Calculated properties

Na3ThTi2Te6 (space group C2/m) by r²SCAN+rVV10 → net magnetic moment 3.0 μB per formula unit
BiAlSe₂F₄ (space group C2/m, No. 12) by r²SCAN+rVV10 → net magnetic moment 0.00 μB per formula unit
VNi₂₇Si₂₆ (space group Pm-3m, No. 221) by r2SCAN → net magnetic moment 0.00 μB per formula unit
CsTiSSe (space group Pmm2) by PBE (remark: another spin order may be lower) → net magnetic moment 0.98 μB per formula unit
BaSc(BO3)(CO3) (space group P21/m) by r2SCAN → net magnetic moment 0.00 μB per formula unit
Sc₅FeS₆ (space group P-31m, No. 162) by PBEsol (remark: not the ground state) → net magnetic moment 2.11 μB per formula unit
ZrTi₃S₆ (space group P-31c, No. 163) by r2SCAN → net magnetic moment 0.00 μB per formula unit
MnPd₂Ga (space group Fm-3m, No. 225) by LDA (remark: another spin order may be lower) → net magnetic moment 3.88 μB per formula unit
Li₁₈CaMg₂Hf₆Zr₆N₂₄ (space group C2/m, No. 12) by r2SCAN → net magnetic moment 0.00 μB per formula unit
Li₂BaCaH₆ (space group R3, No. 146) by r2SCAN → net magnetic moment 0.00 μB per formula unit
Sc₂RuFeO₆ (space group P4/mmm, No. 123) by MS2 (remark: doubtful: the run may have ended in a false, metastable or unconverged electronic or spin state; another spin order may be lower) → net magnetic moment 2.01 μB per formula unit
ZrRu₆Si₆ (space group P6/mmm, No. 191) by r2SCAN (remark: doubtful; another spin order may be lower) → net magnetic moment 2.02 μB per formula unit
MnSe (space group P-3m1, No. 164) by r²SCAN+rVV10 → net magnetic moment 0.00 μB per formula unit
YbPd2 (space group Fd-3m) by r2SCAN → net magnetic moment 0.00 μB per formula unit
Ni₆Cd₂CN (space group P4/mmm, No. 123) by r2SCAN → net magnetic moment 0.00 μB per formula unit
TiV₇ (space group R-3m, No. 166) by r2SCAN → net magnetic moment 0.00 μB per formula unit
KRuO₃ (space group P2₁/c, No. 14) by optPBE-vdW (remark: another spin order may be lower) → net magnetic moment 1.0 μB per formula unit
Sr₂Ag₂ZrS₅ (space group C2/m, No. 12) by r2SCAN → net magnetic moment 0.00 μB per formula unit
PO₂Br (space group Cc, No. 9) by r²SCAN+rVV10 → net magnetic moment 0.00 μB per formula unit
Fe₂PdPtNi₄B₄ (space group Amm2, No. 38) by PBEsol (remark: another spin order may be lower) → net magnetic moment 3.77 μB per formula unit
MnGaRhO₆ (space group P4₂nm, No. 102) by r²SCAN+U → net magnetic moment 1.00 μB per formula unit
CoZr2O5 (space group Cmcm) by r2SCAN (remark: other calculations of this phase find no net moment) → net magnetic moment 3.00 μB per formula unit
CsCdAuS2 (space group Cccm) by r²SCAN+rVV10 → net magnetic moment 0.00 μB per formula unit
K₂Au₂Sn (space group Fdd2, No. 43) by r2SCAN → net magnetic moment 0.00 μB per formula unit
InCr₃Se₆ (space group R-3, No. 148) by r2SCAN → net magnetic moment 9.0 μB per formula unit
NaCl-type MnN by PBE → net magnetic moment 0.00 μB per formula unit
CoTeS (space group Pmn21) by r2SCAN (remark: another spin order may be lower) → net magnetic moment 1.00 μB per formula unit
Am₅Tc₂O₁₂ (space group C2/m, No. 12) by r2SCAN → net magnetic moment 29.00 μB per formula unit
Sn₃Te (space group P4/mmm, No. 123) by r²SCAN+rVV10 → net magnetic moment 0.00 μB per formula unit
In₈Ga₂₄BiP₃₁ (space group P1, No. 1) by r²SCANh → net magnetic moment 0.00 μB per formula unit
MnFe₂Ga (space group I4/mmm, No. 139) by r2SCAN → net magnetic moment 3.17 μB per formula unit
NaMoRe2O6 (space group P-1) by r²SCAN+rVV10 → net magnetic moment 0.00 μB per formula unit